| Formula | Space group | Functional | Remark | Result |
|---|---|---|---|---|
| AlCoGa2Ir2Ti3 | Amm2 | DFT (PBEsol) | - | magnetic moment 0.21 μB per formula unit |
| MgO6PtRh2 | Cmmm | DFT (r2SCAN) | - | net magnetic moment 1.62 μB/formula unit |
| Hf5Ti4 | P6_3/mcm | DFT (r2SCAN) | - | net moment 0.00 μB/formula unit |
| H4Na2Pd | I4/mmm | DFT (PBE) | - | magnetic moment 0.00 μB per formula unit |
| FeNi5 | P-62m | hybrid DFT (HSE06) | another spin order may be lower | net moment 7.81 μB/formula unit |
| ClFMn | F-43m | DFT (r2SCAN) | not the ground state | magnetic moment 5.00 μB/formula unit |
| Zn(NH3)CO3 | Pna2_1 | r2SCAN+rVV10 | - | total spin moment 0.00 μB/formula unit |
| NbFePt6 | P4/mmm | DFT (r2SCAN) | - | net moment 0.00 μB/formula unit |